Computed values

Compound	Symmetry	Method	Remark	Result
BaAgAl6	P4/mmm	SOGGA	-	unit-cell volume 166.8 Å³; number of atoms in the cell 8
Ga3ScO6	R3	PBE	-	unit-cell volume (hexagonal axes, Z = 3) 317.3 Å³; volume per atom 10.58 Å³
indium(II) selenide (InSe)	R-3m	HSE06+D3	-	unit-cell volume (hexagonal axes, Z = 6) 362.4 Å³
BaNiZnBr6	P312	HSE06	-	unit-cell volume (9 atoms) 279.3 Å³; volume per atom 31.04 Å³
YCoNi4	Cmmm	MACE-MPA-0 (machine-learned potential)	-	unit-cell volume (Z = 2) 164.7 Å³; volume per atom 13.73 Å³
Mo5B6	Cmmm	PBEsol	-	unit-cell volume 214.0 Å³; number of atoms in the cell 22
Mn3AgN	P-4m2	MACE-MPA-0 (machine-learned potential)	doubtful	unit-cell volume (Z = 1) 61.96 Å³
LiCu2TaTe4	P-42m	HSE06	-	unit-cell volume 239.7 Å³; number of formula units Z 1
IrSeCl	P63mc	r²SCAN+rVV10	-	unit-cell volume 126.2 Å³; number of atoms in the cell 6; volume per atom 21.03 Å³
Li2Ti3Pd2AuInAl2	P3m1	B3LYP	-	unit-cell volume 202.9 Å³; number of atoms in the cell 11
wurtzite manganous oxide	P6_3mc	PBEsol	not the ground state	unit-cell volume 53.00 Å³; number of atoms in the cell 4
CsAuO2	C2/m	HSE06	-	unit-cell volume 168.5 Å³; number of atoms in the cell 8
Ru2AsSi	Fm-3m	SevenNet-l3i5 (machine-learned potential)	-	unit-cell volume 215.9 Å³; number of formula units Z 4
Ag3TiF7	R3m	PET-MAD-S 1.6 (machine-learned potential)	-	unit-cell volume (hexagonal axes) 433.7 Å³; number of formula units Z 3
IrPSe	P2_13	HSE06	-	unit-cell volume 194.9 Å³; number of atoms in the cell 12; volume per atom 16.24 Å³
Y4ZnSe3	I4/mmm	r²SCAN	-	unit-cell volume (Z = 2) 388.3 Å³